Simulation summary

We ran PBEsol+DMFT on Co3CuRu3 (R3m, no. 160) and found that its electronic specific heat coefficient is 38.052 mJ/(mol K²). When Rh3Th7 (P6_3mc, no. 186) is calculated with r²SCAN, the formation energy relative to the convex hull is 0.0 meV/atom, the atomization energy per atom is 6.40 eV atom⁻¹, the DOS(EF) is 1.05 per eV per atom, the γ_band is 24.6 mJ/(mol K²), the crystallographic density Dx is 11.76 g cm⁻³ and the formation energy per atom including spin-orbit coupling is -0.620 eV atom⁻¹. Experiment gives it a density of 11.71 g/cm³ (D10_2, X-ray diffraction) and a formation enthalpy of -757.3 kJ/mol (hexagonal, 298 K). We ran PBEsol+DMFT on CoCsS2 (Immm, no. 71) (-2.25% biaxial strain in the (100) plane, other dimensions held) and found that its electronic specific heat coefficient is 19.092 mJ/(mol K²). When VMnO4 (Imma, no. 74) is calculated with r²SCAN+U, the S_vib at 50 K is 3.6 J/(mol K), the S_vib at 100 K is 18.6 J/(mol K), the S_vib at 200 K is 60.0 J/(mol K), the S_vib at 298 K is 97.8 J/(mol K), the S_vib at 600 K is 184.2 J/(mol K) and the S_vib at 1000 K is 256.2 J/(mol K). We ran r²SCAN on Sc3Ca (P-6m2, no. 187) and found that its formation energy relative to the convex hull is 121 meV/atom, its atomization energy per atom is 3.42 eV atom⁻¹, its DOS(EF) is 0.77 per eV per atom, its γ_band is 7.32 mJ/(mol K²) and its crystallographic density Dx is 2.59 g cm⁻³. When ScZr2Ni (Cmcm) is calculated with r²SCAN, the formation energy relative to the convex hull is 52 meV/atom, the atomization energy per atom is 5.23 eV atom⁻¹, the DOS(EF) is 0.93 per eV per atom, the γ_band is 8.76 mJ/(mol K²) and the crystallographic density Dx is 5.97 g cm⁻³. When Pt12MoMg3 (P4/mmm, no. 123) is calculated with r²SCAN, the formation energy relative to the convex hull is 2 meV/atom, the atomization energy per atom is 5.49 eV atom⁻¹, the DOS(EF) is 0.80 per eV per atom, the γ_band is 30.1 mJ/(mol K²), the crystallographic density Dx is 17.17 g cm⁻³ and the formation energy per atom including spin-orbit coupling is -0.531 eV atom⁻¹. We ran r²SCAN on AlZn3La2Ge4 (P-4m2, no. 115) and found that its formation energy relative to the convex hull is 80 meV/atom, its atomization energy per atom is 3.61 eV atom⁻¹, its DOS(EF) is 0.30 per eV per atom, its γ_band is 7.1 mJ/(mol K²) and its crystallographic density Dx is 6.49 g cm⁻³. We ran r²SCAN+rVV10 on a-Si25.3Al9.7B2.2O51.5N11.3 (remark: a learned potential made the glass) and found that its phonon entropy at 300 K is 1.56 k_B per atom and its phonon zero-point energy is 104 meV/atom. We ran r²SCAN on Pt2Ni3Co2 (C2/m, no. 12) and found that its formation energy relative to the convex hull is 20 meV/atom, its atomization energy per atom is 5.06 eV atom⁻¹, its DOS(EF) is 0.73 per eV per atom, its γ_band is 12.11 mJ/(mol K²), its crystallographic density Dx is 13.35 g cm⁻³ and its formation energy per atom including spin-orbit coupling is -0.088 eV atom⁻¹. We ran r²SCAN on Li2OHI (Pnma, no. 62) and found that its Cv(50 K) is 26.5 J/(mol K), its Cv(100 K) is 45.0 J/(mol K), its Cv(200 K) is 73.5 J/(mol K), its Cv(298 K) is 90.0 J/(mol K), its Cv(600 K) is 108.0 J/(mol K) and its Cv(1000 K) is 114.5 J/(mol K). When MgCa12Sr6 (R-3, no. 148) is calculated with r²SCAN, the formation energy relative to the convex hull is 96 meV/atom, the atomization energy per atom is 1.89 eV atom⁻¹, the DOS(EF) is 1.29 per eV per atom, the γ_band is 57.6 mJ/(mol K²) and the crystallographic density Dx is 1.92 g cm⁻³.